First-principles data

| formula | space group | theory | result |
|---|---|---|---|
| In₄PdTi₃ | P4/mmm, #123 | DFT-r2SCAN | energy above hull (E_hull) 27 meV/atom; cohesive energy 3.80 eV atom⁻¹; D(EF) 0.55 per eV per atom; bare Sommerfeld coefficient 10.40 mJ/(mol K²); ρ 7.85 g cm⁻³ |
| Au₄Ca₅Pt | P4/mmm, #123 | DFT-r2SCAN | energy above hull (E_hull) 41 meV/atom; cohesive energy 3.82 eV atom⁻¹; D(EF) 0.54 per eV per atom; bare Sommerfeld coefficient 12.6 mJ/(mol K²); ρ 8.57 g cm⁻³; E_form (SOC) -0.832 eV atom⁻¹ |
| SrCu4P2 | P42/mnm | DFT-r2SCAN | energy above hull (E_hull) 34 meV/atom; cohesive energy 3.89 eV atom⁻¹; D(EF) 0.19 per eV per atom; bare Sommerfeld coefficient 3.08 mJ/(mol K²); ρ 6.38 g cm⁻³ |
| Ba2Ga2Sn3 | C2/m | DFT-r2SCAN | energy above hull (E_hull) 64 meV/atom; cohesive energy 3.36 eV atom⁻¹; D(EF) 0.34 per eV per atom; bare Sommerfeld coefficient 5.53 mJ/(mol K²); ρ 5.87 g cm⁻³; E_form (SOC) -0.566 eV atom⁻¹ |
| Ga₅PtTi₆ | Immm, #71 | DFT-r2SCAN | energy above hull (E_hull) 6 meV/atom; cohesive energy 4.61 eV atom⁻¹; D(EF) 0.61 per eV per atom; bare Sommerfeld coefficient 17.2 mJ/(mol K²); ρ 7.42 g cm⁻³; E_form (SOC) -0.610 eV atom⁻¹ |
| Bi₂GaIn₆ | Amm2, #38 | r2SCAN+rVV10 | energy above hull (E_hull) 67 meV/atom; cohesive energy 2.62 eV atom⁻¹; D(EF) 0.45 per eV per atom; bare Sommerfeld coefficient 9.45 mJ/(mol K²); ρ 7.90 g cm⁻³; E_form (SOC) 0.045 eV atom⁻¹ |
| Co₃IrSc₂ | R3̄m, #166 | DFT-r2SCAN | energy above hull (E_hull) 18 meV/atom; cohesive energy 5.39 eV atom⁻¹; D(EF) 0.73 per eV per atom; bare Sommerfeld coefficient 10.32 mJ/(mol K²); ρ 8.75 g cm⁻³; E_form (SOC) -0.495 eV atom⁻¹ |
| HfMoTa₄ | C2/m, #12 | DFT-r2SCAN | energy above hull (E_hull) 92 meV/atom; cohesive energy 7.30 eV atom⁻¹; D(EF) 1.15 per eV per atom; bare Sommerfeld coefficient 16.26 mJ/(mol K²); ρ 15.17 g cm⁻³; E_form (SOC) 0.002 eV atom⁻¹ |